Formula  Space group  Case  Functional  Remark  Result
NaLi2TaO4  C2/m  -  HSE06+BSE  -  binding energy Eb of the lowest-energy direct exciton 1.375 eV; optical gap (lowest bright exciton) 3.561 eV; refractive index n at 589 nm with electron-hole interaction 1.984
marcasite-type FeP2  Pnnm  Ge on P's site, in the growth that favours it most  r2SCAN with HSE06 band edges  -  formation energy for EF in the middle of the band gap 1.21 eV
FeCo4Ir  P4/mmm  -  DFT (r2SCAN)  -  interband ε2 at 0.5 eV 77; interband ε2 at 0.75 eV 57; interband ε2 at 1 eV 40; interband ε2 at 1.25 eV 27; interband ε2 at 1.5 eV 21; interband ε2 at 2 eV 15
GaN  -  P–Sc complex (P_N–Sc_Ga)  DFT (r2SCAN)  P_N–Sc_Ga(+6) can rearrange into a lower defect; P_N–Sc_Ga(+6) may not be converged  metastable charge-state transition level (+6/+5) referenced to the VBM -0.15 eV
CaFe6Al6  Immm  -  DFT (r2SCAN)  -  C11 273 GPa; C12 25.4 GPa; C13 68.2 GPa; C22 274 GPa; C23 11.9 GPa; C33 275 GPa
La2Ni3AlGe4  P-4m2  -  DFT (r2SCAN)  -  average partial charge on lanthanum by Bader partitioning 1.50 e; average partial charge on nickel by Bader partitioning -0.46 e; average partial charge on aluminum by Bader partitioning 1.61 e; average partial charge on germanium by Bader partitioning -0.81 e
LuAl3O6  R3  -  DFT-PBEsol  -  static dielectric constant 13.0
Mg2Pd2AgZn5  P4/mbm  -  DFT (r2SCAN)  -  magnitude of CQ(Pd) 71.1 MHz; max. NQR freq. (Pd) 21.3 MHz; principal EFG component Vzz at the Ag site -2.12 ×10²¹ V/m²; asymmetry parameter of the electric field gradient at Ag 0.00
Ca3NiIn3Ge2  P-62m  -  DFT (r2SCAN)  -  average Bader volume per Ca atom 14.1 Å^3; average Bader volume per Ni atom 20.3 Å^3; average Bader volume per In atom 25.5 Å^3; average Bader volume per Ge atom 31.0 Å^3
Y8ZnIn3  P63mc  -  DFT (r2SCAN)  -  In local moment -0.04 Bohr magnetons
P63mc CdS(10-10) on R-3m Tl2O(0001)  -  -  r2SCAN+rVV10  -  work of separation 0.347 J/m^2; closest atomic contact across the interface 3.08 Å; dipole potential step across the interface 0.855 eV
Ir2FeAl  P4/mmm  -  DFT (r2SCAN)  -  mean atomic volume 13.5 Å³ per atom
TiSnS3  Pnma  -  r2SCAN+rVV10  without LO-TO splitting  highest-frequency Γ mode without LO–TO splitting 371 cm^-1
alpha-quartz SiO2  -  P–vacancy complex (P_Si–v_O)  PBE0  -  charge-state transition level (+1/0) referenced to the VBM 5.91 eV
Hf2CoRh  P4/mmm  -  DFT (r2SCAN)  -  σ_abs/V for a small spherical nanoparticle in water at λ = 400–700 nm 14 μm²/μm³; σ_abs/V for a small spherical nanoparticle in water at λ = 700–1350 nm 7.3 μm²/μm³
CeU2O7  C2/m  -  hybrid DFT (HSE06)  -  calculated smallest direct band-gap energy Eg,dir 1.77 eV